| compound | case | functional | remark | result |
|---|---|---|---|---|
| Si₄₀N₄₀O₂₀ glass | substitutional sulfur impurity at the oxygen site | HSE06 hybrid DFT | this method missed its lab check in oxides; a learned potential made the glass; only 2 of 6 sites gave a value | 1σ site-to-site variation in the vertical trap level above EV, charge state change -1 to 0 0.08 eV |
| Al₂₅Si₁₂.₅O₆₂.₅ glass | substitutional tungsten impurity at the aluminum site | HSE06 hybrid DFT | this method missed its lab check; a learned potential made the glass; HSE06 spreads holes too much in silica | 1σ site-to-site variation in the vertical trap level above EV, charge state change +2 to +1 0.34 eV; 1σ site-to-site variation in the vertical trap level above EV, charge state change +1 to +2 0.31 eV; 1σ site-to-site variation in the vertical trap level above EV, charge state change +1 to 0 0.23 eV; 1σ site-to-site variation in the vertical trap level above EV, charge state change 0 to +1 0.18 eV; 1σ site-to-site variation in the vertical trap level above EV, charge state change -1 to 0 0.45 eV |
| amorphous Zr2Al2O7 | Nb on Al's site | HSE06 hybrid DFT | this method missed its lab check; a learned potential made the glass | 1σ site-to-site variation in the vertical trap level above EV, charge state change +2 to +1 0.29 eV; 1σ site-to-site variation in the vertical trap level above EV, charge state change +1 to +2 0.29 eV; 1σ site-to-site variation in the vertical trap level above EV, charge state change +1 to 0 0.16 eV; 1σ site-to-site variation in the vertical trap level above EV, charge state change 0 to +1 0.29 eV; 1σ site-to-site variation in the vertical trap level above EV, charge state change -1 to 0 0.30 eV |